Calculated properties

1. orthorhombic VMnF₄ in Cmmm, no. 65: HSE06 calculated minimum direct band gap 3.20 eV
2. tetragonal RuCuBa₂O₆ in I4/mmm, no. 139: r2SCAN net magnetization 0.00 μB per atom
3. MnV2TeO7 in P-1, at 600 K: r2SCAN+U median mean free path of heat-carrying phonons 23 nm, median speed of heat-carrying phonons 2.7 km/s, median phonon scattering time for heat-carrying modes 7.1 ps
4. PbSb2O6 in P-31m, at 300 K: r2SCAN κ_L 5.5 W/(m·K), κ_L (isotopically pure) 5.5 W/(m·K), lattice thermal conductivity of a polycrystal with 100 nm grains 4.6 W/(m·K), phononic thermal diffusivity 2.6 mm²/s, volumetric specific heat at constant volume 2.13 MJ/(m³ K), heat-capacity-weighted anharmonic linewidth (% of frequency) 1.2
5. Pu(HSO4)2(SO4) in P-1: r2SCAN+U formation energy -1.79 eV atom⁻¹
6. trigonal Ac₂GeI₂ in P3̄m1, no. 164: r2SCAN+rVV10 effective mass of electrons 0.41 m0
7. monoclinic AgTl₂ICl₆ in C2/m, no. 12: r2SCAN+rVV10 shifted to the HSE06 gap refractive index at 589 nm for light polarized nearly perpendicular to the ab plane 1.98, n(589 nm) at 5° from the a axis 3.56, refractive index along the b axis at 589 nm 4.62
8. CaYFe2O6 in Pmn21: r2SCAN+SOC magnetocrystalline anisotropy constant 0.39 MJ/m³, MAE 0.13 meV per magnetic atom
9. Sr2CaSe3 in Immm: r2SCAN+rVV10 single-crystal elastic constant C11 89.9 GPa, single-crystal elastic constant C12 16.1 GPa, single-crystal elastic constant C13 40.2 GPa, single-crystal elastic constant C22 113 GPa, single-crystal elastic constant C23 16.1 GPa, single-crystal elastic constant C33 90.4 GPa
10. triclinic Al₂MgSi₂O₈ in P1̄, no. 2: r2SCAN+rVV10 maximum M_2 (longitudinal acoustic mode) 0.30 10⁻¹⁵ s³/kg, largest Brillouin scattering figure of merit n⁷p²/ρv 24.9 10⁻⁹ m² s/kg, orientation-averaged dn/dp 1.78 10⁻³ per GPa, stress-optical constant C_max 2.91 per TPa
11. tetragonal Ga₂Te₅ in I4/m, no. 87, Te 3d XPS peak, reference: NiTe2, in space group 164: r2SCAN binding energy with respect to the top of the valence band 572.30 eV, shift in binding energy -0.32 eV, initial-state shift -0.93 eV, core-hole screening contribution to the binding energy shift 0.61 eV
12. Na2Mg2RuH8 in Pbam: r2SCAN convex hull distance ΔE_hull 0.0 meV/atom, E_coh 2.74 eV atom⁻¹, crystal density 2.49 g/cm^3
13. rhombohedral Pd₂TiZrSi₂ in R3m, no. 160, +1.6% biaxial strain in the (11-20) plane: PET-OMat-S (machine-learned potential) cell volume per atom 18.2 Å³ per atom
14. AgCu3Ni2Sn2 in C2/m: AM05 N(E) within ~0.4 eV of E_F 0.380 states/eV per atom
15. monoclinic Ga₂Mn₂Y₂B in C2/m, no. 12, -1% biaxial strain in the (100) plane: r2SCAN N(E) within ~0.2 eV of E_F 0.561 states/eV per atom, energy relative to the unstrained structure 2.232 meV/atom, ⟨σ_∥⟩ (tension positive) -2.197 GPa
16. orthorhombic VNbO₅ in Pnma, no. 62, p-type carriers: HSE06+SOC thermopower S with 1e+18 carriers/cm³ at 600 K 745 μV/K, thermopower S with 1e+19 carriers/cm³ at 600 K 547 μV/K, thermopower S with 1e+20 carriers/cm³ at 600 K 349 μV/K, thermopower S with 1e+21 carriers/cm³ at 600 K 157 μV/K
17. monoclinic WZnO₄ in C2/c, no. 15, at 300 K: r2SCAN+rVV10 median group speed of heat-carrying modes in the direction of poorest heat conduction 1.1 km/s, median relaxation time of heat-carrying phonons along the lowest-κ direction 32 ps
18. tetragonal CoNb₅Si₂ in P4̄m2, no. 115: r2SCAN crystal density 7.725 g/cm^3, mean NN distance 2.560 Å, unit cell dimension a 5.012 Å, c-axis length 4.961 Å, average nearest-neighbor distance at the 14-coordinate Nb site 2.902 Å
19. rhombohedral Ga₂AgPdSc₄ in R3̄m, no. 166: r2SCAN number of 3d electrons per scandium atom in filled states 1.8, scandium 3d band centre (filled states only, Fermi level at zero) -1.95 eV, number of 4d electrons per palladium atom in filled states 9.3, palladium 4d band centre (filled states only, Fermi level at zero) -3.50 eV, number of 4d electrons per silver atom in filled states 9.7, silver 4d band centre (filled states only, Fermi level at zero) -5.35 eV
20. Ba2VCl6 in P21/c: r2SCAN+U+rVV10 shifted to the HSE06 gap E_onset (direct absorption, α = 1/μm) 5.12 eV, calculated optical absorption onset relative to E_g 0.73 eV, E_onset (direct absorption, α = 10/μm) 6.81 eV, α at 589 nm (direct transitions only) 0.00 per μm, ideal solar cell efficiency η (thickness L = 0.5 μm, direct absorption) 0.0 %
21. hexagonal Cd₂Gd in P6/mmm, no. 191, (112̄0) surface plane, 9.8 Å film: HSE06 (remark: doubtful: it includes the strain energy of another functional's geometry) specific surface energy 1.05 J m⁻²
22. SrBr2 in Pnma: r2SCAN+rVV10 highest lattice vibrational frequency 184 cm-1, ω_LO,max at Γ 184 cm-1, mean phonon frequency 101 cm-1, Debye temperature from the mean phonon frequency 193 K, widest gap in the phonon density of states 0 cm-1, ZPE 18.7 meV/atom
23. tetragonal RhHfSc₂ in P4/mmm, no. 123: r2SCAN number of 3d electrons per scandium atom in filled states 1.8, scandium 3d band centre (filled states only, Fermi level at zero) -1.87 eV, number of 5d electrons per hafnium atom in filled states 3.2, hafnium 5d band centre (filled states only, Fermi level at zero) -1.02 eV, number of 4d electrons per rhodium atom in filled states 8.4, rhodium 4d band centre (filled states only, Fermi level at zero) -2.89 eV
24. wurtzite GaN in P63mc, As on N's site next to F on N's site: r2SCAN lowest energy found relative to the nearest-neighbour configuration for defects 4.5 Å apart in charge state +2 0.17 eV
25. monoclinic ordered Sc0.125Ga0.875N in Cm, Eu substituting for Sc: r2SCAN with HSE06 band edges unpaired electron number in the q = +1 state 5, unpaired electron number in the q = 0 state 6, unpaired electron number in the q = -1 state 7
26. K2Y3BO4N2 in R-3m: PBEsol, at the ground state's structure estimated E_C − E_5d(Ce³⁺) 0.43 eV
27. trigonal Ca₂SrS₃ in P3̄m1, no. 164, at 600 K: r2SCAN median mean free path of heat-carrying phonons 12 nm, median speed of heat-carrying phonons 2.8 km/s, median phonon scattering time for heat-carrying modes 4.2 ps
28. tetragonal BiSn₃Au₄Ba₂ in P4̄m2, no. 115: r2SCAN magnitude of C_Q(Bi) 394 MHz, highest zero-field quadrupole resonance frequency of the Bi nuclei 65.7 MHz
29. tetragonal Ga₁₂NiY₂ in P4/nbm, no. 125: r2SCAN N(E_F) 0.23 per eV per atom
30. AgSnGe2Te4 in P2/m: r2SCAN unit cell dimension a 7.354 Å, cell parameter along the b axis 4.237 Å, c-axis length 7.388 Å, crystal density 6.739 g/cm^3, mean NN distance 2.974 Å, angle β between the conventional lattice vectors a and c 109.2 deg
31. tetragonal HgAg₂SiTe₄ in I4̄2m, no. 121, (001) surface plane, a half-occupied layer of Ag termination above 2 Te: r2SCAN+rVV10 calculated surface bandgap E_g 0.23 eV
32. TiVB2 in Amm2: r2SCAN principal component of the electric field gradient at the titanium site 1.26 ×10²¹ V/m², EFG asymmetry parameter η at the Ti site 0.01, magnitude of C_Q(Ti) 7.55 MHz, highest zero-field quadrupole resonance frequency of the Ti nuclei 1.62 MHz, principal component of the electric field gradient at the vanadium site 1.81 ×10²¹ V/m², EFG asymmetry parameter η at the V site 0.10